{"compound": "Tl3SeI", "space_group": "P63/mmc", "method": "r²SCAN+rVV10", "hole effective mass mh* in the (001) plane [m_0]": 0.50, "mh* along c [m_0]": 0.66}
{"compound": "K5NpS6", "space_group": "C2/m", "method": "r²SCAN+rVV10", "hole mass 9° off the c-axis [m_0]": 2.8, "hole effective mass at 9° from the a* axis [m_0]": 4.8, "m*h,b [m_0]": 16}
{"compound": "rubidium mercury manganese chloride RbHgMnCl5", "space_group": "C2/c", "method": "r²SCAN+U+rVV10", "hole effective mass at 7° from the a* axis [m_0]": 1.3, "hole mass 7° off the c-axis [m_0]": 5.5}
{"compound": "SrZrSiO5", "space_group": "C2/c", "method": "r²SCAN", "mh* along c [m_0]": 0.51, "effective mass of holes normal to the (100) plane [m_0]": 23}
{"compound": "Tl2BaSe2", "space_group": "R-3m", "method": "r²SCAN+rVV10", "hole effective mass mh* in the (001) plane [m_0]": 0.41, "mh* along c [m_0]": 0.39}
{"compound": "BaCuTeF", "space_group": "P4/nmm", "method": "r²SCAN", "hole effective mass mh* in the (001) plane [m_0]": 0.51}
{"compound": "Sb2XeF14", "space_group": "P-1", "method": "r²SCAN+rVV10", "hole eff. mass (12° from [011]) [m_0]": 27, "hole eff. mass (18° from [01−1]) [m_0]": 39}
{"compound": "cesium sodium uranium sulfide Cs3NaU3S8", "space_group": "R-3m", "method": "r²SCAN+rVV10", "hole effective mass mh* in the (001) plane [m_0]": 7.5}